Simulation summary

Crystal & Space group & Case & observed & Functional & Remark & Result \\
\hline
Rh4Zn3Sb & I4/mmm & - & - & r²SCAN & - & convex hull distance ΔE_hull 0.0 meV atom⁻¹; cohesive energy (E_coh) 4.10 eV/atom; DOS at EF 0.18 per eV per atom; bare electronic specific heat coefficient γ 3.36 mJ/(mol K²); mass per unit volume 10.73 g cm⁻³; formation energy with SOC -0.505 eV/atom \\
CdGa4P4S & R3m & - & - & r²SCAN & - & entropy of lattice vibrations at 50 K 28 J/(mol K); entropy of lattice vibrations at 100 K 86 J/(mol K); entropy of lattice vibrations at 200 K 194 J/(mol K); entropy of lattice vibrations at 298 K 277 J/(mol K); entropy of lattice vibrations at 600 K 440 J/(mol K); entropy of lattice vibrations at 1000 K 564 J/(mol K) \\
Au-alloyed Ag3Sn (Au site fraction 5/18 on the Ag sublattice) & - & - & - & r²SCAN & - & relative formation volume -5.25 %; enthalpy of formation -0.0502 eV/atom; energy above competing phases 0.035 eV/atom \\
ZrTiSn & P4/nmm & - & - & PBEsol+DMFT & - & electronic specific-heat coefficient γ 9.684 mJ/(mol K²) \\
NbAgCo4 & F-43m & in the unit cell of NbAgCu4 & - & PBEsol+DMFT & - & electronic specific-heat coefficient γ 55.362 mJ/(mol K²) \\
zircon-type YAsO4 & - & - & heat capacity 120.75 J/(mol K) (single crystal, 298.15 K) & PET-OMAD-S (machine-learned potential) & - & αV/3 (300 K) 3.939 ppm/°C; Grüneisen constant γ at room temperature 0.653; heat capacity at room temperature under constant pressure 112.08 J/(mol K); entropy S at T = 298.15 K 115.74 J/(mol K) \\
Sm3Ga & Pm-3m & - & - & r²SCAN & - & DOS at EF 1.14 per eV per atom; bare electronic specific heat coefficient γ 10.76 mJ/(mol K²); mass per unit volume 7.92 g cm⁻³ \\
NbZn2Al & P4/mmm & - & - & r²SCAN & - & convex hull distance ΔE_hull 0.0 meV atom⁻¹; cohesive energy (E_coh) 3.57 eV/atom; DOS at EF 0.21 per eV per atom; bare electronic specific heat coefficient γ 2.00 mJ/(mol K²); mass per unit volume 6.93 g cm⁻³ \\
amorphous Hf59La32Sr9 oxide & - & - & - & r²SCAN+rVV10 & a learned potential made the glass & vibrational entropy at room temperature 2.77 k_B per atom; zero point energy EZP 60.0 meV atom⁻¹ \\
Sc5Ge3 & P6_3/mcm & element: Sc & - & a learned potential, harmonic, at constant volume, without any electrons' part, on a structure that the potential relaxed and DFT didn't & - & lattice specific heat Cv at 298 K (harmonic phonons, ML potential) 185.6 J/(mol K) \\
CrTa3Se8 & P-6m2 & - & - & r²SCAN+rVV10 & - & convex hull distance ΔE_hull 62 meV atom⁻¹; cohesive energy (E_coh) 5.03 eV/atom; DOS at EF 0.42 per eV per atom; bare electronic specific heat coefficient γ 11.9 mJ/(mol K²); mass per unit volume 7.81 g cm⁻³ \\
a-Al-Ta-Hf-La-O (cation ratio Al:Ta:Hf:La = 31:26:23:20) & - & - & - & r²SCAN+rVV10 & a learned potential made the glass & vibrational entropy at room temperature 2.36 k_B per atom; zero point energy EZP 72.4 meV atom⁻¹ \\
Ti4GeC2Sb & P-6m2 & - & - & PBEsol+DMFT & - & electronic specific-heat coefficient γ 11.016 mJ/(mol K²) \\
Ti2Mn4Zn3C3 & C2/c & - & - & r²SCAN & - & convex hull distance ΔE_hull 108 meV atom⁻¹; cohesive energy (E_coh) 4.42 eV/atom; DOS at EF 0.33 per eV per atom; bare electronic specific heat coefficient γ 9.2 mJ/(mol K²); mass per unit volume 6.31 g cm⁻³ \\
Mn2CoGe & P4/mmm & - & - & r²SCAN & - & convex hull distance ΔE_hull 43 meV atom⁻¹; cohesive energy (E_coh) 3.95 eV/atom; DOS at EF 0.29 per eV per atom; bare electronic specific heat coefficient γ 2.72 mJ/(mol K²); mass per unit volume 7.52 g cm⁻³ \\
Cr2RhB2 & Immm & - & - & r²SCAN & - & convex hull distance ΔE_hull 111 meV atom⁻¹; cohesive energy (E_coh) 5.22 eV/atom; DOS at EF 0.46 per eV per atom; bare electronic specific heat coefficient γ 5.35 mJ/(mol K²); mass per unit volume 7.29 g cm⁻³ \\
GdCo4B4 & P4_2/nmc & - & - & r²SCAN & - & convex hull distance ΔE_hull 22 meV atom⁻¹; cohesive energy (E_coh) 5.69 eV/atom; DOS at EF 0.29 per eV per atom; bare electronic specific heat coefficient γ 6.12 mJ/(mol K²); mass per unit volume 8.29 g cm⁻³ \\
a-B0.9N0.1:H (30 at.% H, 1.746 g/cm3) & - & - & - & r²SCAN+rVV10 & a learned potential made the glass & vibrational entropy at room temperature 0.748 k_B per atom; zero point energy EZP 172 meV atom⁻¹ \\
LaAu2GaSi & P4/nmm & - & - & r²SCAN & - & convex hull distance ΔE_hull 0.0 meV atom⁻¹; cohesive energy (E_coh) 4.41 eV/atom; DOS at EF 0.35 per eV per atom; bare electronic specific heat coefficient γ 4.15 mJ/(mol K²); mass per unit volume 10.39 g cm⁻³; formation energy with SOC -0.784 eV/atom \\
AgNi3AuSn & R3m & - & - & PBEsol+DMFT & - & electronic specific-heat coefficient γ 34.176 mJ/(mol K²) \\
BaLa2YRu & P4/mmm & - & - & r²SCAN & - & convex hull distance ΔE_hull 96 meV atom⁻¹; cohesive energy (E_coh) 4.19 eV/atom; DOS at EF 0.97 per eV per atom; bare electronic specific heat coefficient γ 11.40 mJ/(mol K²); mass per unit volume 5.52 g cm⁻³ \\
Ti4Sn2N & Pbam & - & - & r²SCAN & - & convex hull distance ΔE_hull 69 meV atom⁻¹; cohesive energy (E_coh) 5.10 eV/atom; DOS at EF 0.84 per eV per atom; bare electronic specific heat coefficient γ 13.79 mJ/(mol K²); mass per unit volume 6.30 g cm⁻³; formation energy with SOC -0.805 eV/atom \\
cubic Laves phase LaAl2 & Fd-3m & - & heat capacity 73.71 J/(mol K) (298 K) & r²SCAN+rVV10, quasi-harmonic to first order, at constant pressure, with the electrons' part, if any & - & Cp(300 K) from r2SCAN 72.0 J/(mol K) \\
AgZn2AlS4 & I-42m & - & - & r²SCAN & - & entropy of lattice vibrations at 50 K 31.2 J/(mol K); entropy of lattice vibrations at 100 K 82.4 J/(mol K); entropy of lattice vibrations at 200 K 172.8 J/(mol K); entropy of lattice vibrations at 298 K 240.0 J/(mol K); entropy of lattice vibrations at 600 K 371.2 J/(mol K); entropy of lattice vibrations at 1000 K 471.2 J/(mol K) \\
TiNbCu4 & Immm & - & - & r²SCAN & - & convex hull distance ΔE_hull 5 meV atom⁻¹; cohesive energy (E_coh) 4.52 eV/atom; DOS at EF 0.40 per eV per atom; bare electronic specific heat coefficient γ 5.70 mJ/(mol K²); mass per unit volume 8.26 g cm⁻³ \\
Ta3Co8Sn & R3m & - & - & PBEsol+DMFT & - & electronic specific-heat coefficient γ 62.82 mJ/(mol K²) \\
MoGeSi & P-62m & - & - & PBEsol+DMFT & - & electronic specific-heat coefficient γ 5.052 mJ/(mol K²) \\
Ta14NbW & Cmmm & - & - & r²SCAN & - & convex hull distance ΔE_hull 11 meV atom⁻¹; cohesive energy (E_coh) 7.87 eV/atom; DOS at EF 1.13 per eV per atom; bare electronic specific heat coefficient γ 42.7 mJ/(mol K²); mass per unit volume 16.31 g cm⁻³; formation energy with SOC -0.012 eV/atom \\
TiMoSn4 & I4/mcm & - & - & r²SCAN & - & convex hull distance ΔE_hull 27 meV atom⁻¹; cohesive energy (E_coh) 3.99 eV/atom; DOS at EF 0.32 per eV per atom; bare electronic specific heat coefficient γ 4.50 mJ/(mol K²); mass per unit volume 7.90 g cm⁻³; formation energy with SOC -0.098 eV/atom \\
Nb2Ru3Ga & Cmmm & - & - & r²SCAN & - & convex hull distance ΔE_hull 99 meV atom⁻¹; cohesive energy (E_coh) 6.16 eV/atom; DOS at EF 0.63 per eV per atom; bare electronic specific heat coefficient γ 8.88 mJ/(mol K²); mass per unit volume 10.31 g cm⁻³ \\
CuCo2Fe3(PO4)6 & P1 & - & - & r²SCAN+U & - & convex hull distance ΔE_hull 95 meV atom⁻¹; DOS at EF 0.12 per eV per atom; bare electronic specific heat coefficient γ 10.1 mJ/(mol K²); mass per unit volume 3.61 g cm⁻³ \\
ZrV8W3 & P3m1 & - & - & r²SCAN & - & convex hull distance ΔE_hull 39 meV atom⁻¹; cohesive energy (E_coh) 5.60 eV/atom; DOS at EF 0.53 per eV per atom; bare electronic specific heat coefficient γ 15.0 mJ/(mol K²); mass per unit volume 9.93 g cm⁻³; formation energy with SOC -0.010 eV/atom \\